Computed values

monoclinic CsLuW2O8 (space group P2/c, #13) was studied in r2SCAN, where its Fröhlich polaron constant α of conduction electrons equals 8.23, its dimensionless Fröhlich hole–phonon coupling constant equals 15.3 and its average longitudinal optical (LO) phonon energy equals 47 meV.
trigonal KLiBe2As2 (space group P-3m1, #164) was studied in HSE06, where its calculated lowest direct bandgap equals 2.286 eV.
Within r2SCAN, tetragonal NbWRhIr (space group I-4m2, #119) is found to have a modulus of rigidity (G) of 134 GPa, an E-modulus of 350 GPa, a Poisson's ratio of 0.30, a volumetric mass density of 15.6 g/cc, a bulk modulus (K) of 295 GPa and a universal elastic anisotropy index of 1.3.
orthorhombic Cs5Nb2S4Br9 (space group Immm, #71) (at T = 300 K) was studied in r2SCAN+rVV10, where its κ_L along a in a single 100 nm grain equals 0.53 W m-1 K-1, its lattice thermal conductivity κ_L of an individual 100 nm crystallite along the b axis equals 0.40 W m-1 K-1 and its lattice contribution to the thermal conductivity along c within one grain of size 100 nm equals 0.39 W m-1 K-1.
Within HSE06, monoclinic ZnMnGe2O6 (space group P2_1/c, #14) is found to have a calculated VBM–CBM gap of 2.74 eV.
A native antimony interstitial (Sb_i) in monoclinic antimony sulfide (Sb2S3) (space group C2/m, #12) (under the most favorable growth conditions for the defect) was studied in r2SCAN+rVV10 with HSE06 band edges (remark: further charges may be stable), where its charge-state +3 formation energy (E_F at the VB maximum) equals -1.28 eV and its charge-state +1 formation energy (E_F at the VB maximum) equals 0.73 eV.
Ca2MgPd4P3 (space group P-4m2) was studied in r2SCAN, where its nearest-neighbour Pd–P distance equals 2.32 Å, its nearest-neighbour Mg–Pd distance equals 2.58 Å and its nearest-neighbour Ca–P distance equals 3.07 Å.
Within LDA, hexagonal Co3Si (space group P6_3/mmc, #194) is found to have a density of states within about 0.4 eV of the Fermi energy of 1.350 states/eV per atom.
Within r2SCAN, tetragonal In3GaAl2Sb6 (space group P-4m2, #115) is found to have a softest optical mode frequency at q = 0 (negative if unstable) of 35.66 1/cm, a κ_l,avg (300 K) of 14.46 W m-1 K-1, a phonon thermal conductivity perpendicular to the c-axis at 300 K of 16.35 W m-1 K-1, a lattice contribution to the c-axis thermal conductivity at 300 K of 10.69 W m-1 K-1 and a mean phonon thermal conductivity κ_ph at 300 K, excluding phonon-isotope scattering of 14.58 W m-1 K-1.
tetragonal CaCu2GeSi (space group I4mm, #107) was studied in PBEsol, where its softest optical mode frequency at q = 0 (negative if unstable) equals 82.26 1/cm, its e-ph resistivity at 300 K (I ∥ ab) equals 10.77 μΩ·cm, its c-axis electron-phonon resistivity at 300 K equals 6.813 μΩ·cm, its electron-phonon coupling parameter equals 0.279 and its electron mean free path (EMFP) at 300 K equals 13.71 nm.
monoclinic Al3BNP3 (space group Cm, #8) (-2% (010) biaxial strain) was studied in r2SCAN, where its energy at which optical absorption first reaches 10 per micrometre equals 2.929 eV, its spectral reflectance at 589 nm equals 28.04 %, its RI at 589 nm equals 3.244, its Im(ñ) at 589 nm equals 0.137, its RI at 193 nm equals 2.146 and its Im(ñ) at 193 nm equals 2.691.
Within PET-OMat-S (machine-learned potential), orthorhombic Zr3Co4Ge4 (space group Immm, #71) is found to have an average volume per atom of 15.1 Å3/atom.
cubic Ba2YFeO6 (space group Fm-3m, #225) was studied in r2SCAN+U, where its mean on-site interatomic force constant (IFC) for Ba equals 106 N/m, its mean on-site interatomic force constant (IFC) for Y equals 237 N/m, its mean on-site interatomic force constant (IFC) for Fe equals 418 N/m and its mean on-site interatomic force constant (IFC) for O equals 152 N/m.
Within r2SCAN, tetragonal TiMn2Ga4 (space group I4/mmm, #139) is found to have a second-order elastic constant C11 of 201 GPa, a second-order elastic constant C12 of 78.6 GPa, a second-order elastic constant C13 of 29.6 GPa, a second-order elastic constant C33 of 166 GPa, a second-order elastic constant C44 of 48.0 GPa and a second-order elastic constant C66 of 98.3 GPa.
Within PBEsol, rhombohedral PtSn3S8 (space group R-3m, #166) is found to have an average volume per atom of 22.6 Å3/atom.
Mg2CdI6 (space group C2/m) was studied in LDA, where its calculated lowest direct bandgap equals 2.655 eV.
α-plutonium(III) oxide was studied in r2SCAN, where its effective DOS N_v (T = 300 K) equals 1.7e+21 cm⁻³ and its separation of the two highest valence bands in the VBM spin channel equals 0.00 eV.
tetragonal ZrRhIn2 (space group I4/mmm, #139) was studied in r2SCAN, where its number of electrons in occupied 5p states per In atom equals 2.1 and its centroid of the occupied In 5p PDOS (E_F = 0) equals -3.47 eV.
Within r2SCAN, tetragonal CrFe2Ni (space group I-4m2, #119) is found to have a total magnetic moment per atom of 0.73 μB per atom.
rhombohedral lanthanum formate (La(HCO2)3) (space group R3m, #160) was studied in r2SCAN (remark: signs depend on the cell's orientation), where its r22^el equals -1.01 pm/V, its r51^el equals 0.05 pm/V, its r33^el equals 0.37 pm/V and its r13^el equals 0.05 pm/V.
Within r2SCAN, cubic HfFeCoGa (space group F-43m, #216) is found to have a volumetric mass density of 10.9 g/cc.
Within PET-OMat-S (machine-learned potential), orthorhombic CaCd2SSe2 (space group Imm2, #44) is found to have a Voigt–Reuss–Hill shear modulus of 9.65 GPa, a Young's modulus E in the Hill approximation of 26.89 GPa, a Poisson's ratio (Hill) of 0.394, a polycrystalline longitudinal sound velocity of 3.645 km s⁻¹, a transverse wave speed c_T in a polycrystalline solid of 1.527 km s⁻¹ and a Debye characteristic temperature from elastic data of 164.7 K.
Within r2SCAN+rVV10, a Rh(111)/molybdenum disilicide-type MoSi2(101) stack is found to have a vertical distance across the interface of 1.75 Å.
Within r2SCAN+rVV10, orthorhombic C3H10Cd2N2Se2 (space group Cmc2_1, #36) is found to have a main component V_zz of the EFG tensor at Se of 3.39 ×10²¹ V/m² and a selenium electric field gradient (EFG) asymmetry parameter of 0.73.
Within r2SCAN with HSE06 band edges, a potassium interstitial (K_i) in zincblende gallium(III) arsenide (space group F-43m, #216) (under the most favorable growth conditions for the defect) is found to have a charge-state 0 formation energy (E_F at the VB maximum) of 4.22 eV.
tetragonal Zr3Mo (space group P4/mmm, #123) was studied in r2SCAN, where its Bader volume averaged over Zr sites equals 19.9 Å3 and its Bader volume averaged over Mo sites equals 24.0 Å3.
Within HISS, rhombohedral Mo2AlC(11-20) surface (space group R3m, #160) (7.5-Å-thick slab) is found to have a calculated VBM–CBM gap of 0.00 eV.
tetragonal Mo2Si (space group I4/mcm, #140) (under +3.6% shear between [100] and [001]) was studied in r2SCAN+rVV10, where its density of states within about 0.2 eV of the Fermi energy equals 0.731 states/eV per atom.
Within HSE06, rhombohedral AgNi2AsO6 (space group R3, #146) is found to have a calculated minimum direct energy gap of 1.23 eV.
Within HSE06 + SOC, holes in Ba2ZnSc(BO3)3 (space group P-1) (remark: The holes are so heavy that they may hop rather than move in bands, which the calculation assumes) is found to have a Seebeck coefficient α for a doping density of 1e+18/cm³ at 600 K of 798 μV/K, a Seebeck coefficient α for a doping density of 1e+19/cm³ at 600 K of 600 μV/K, a Seebeck coefficient α for a doping density of 1e+20/cm³ at 600 K of 401 μV/K and a Seebeck coefficient α for a doping density of 1e+21/cm³ at 600 K of 201 μV/K.
tetragonal CrCu8(001) surface (space group I4/mmm, #139) (7.3-Å-thick slab) was studied in PBEsol, where its WF equals 4.61 eV.
triclinic Er2(C2O4)(HPO3)2·4H2O (space group P-1, #2) was studied in r2SCAN, where its Bader volume averaged over Er sites equals 12.2 Å3, its Bader volume averaged over H sites equals 3.4 Å3, its Bader volume averaged over C sites equals 4.6 Å3, its Bader volume averaged over P sites equals 3.7 Å3 and its Bader volume averaged over O sites equals 16.0 Å3.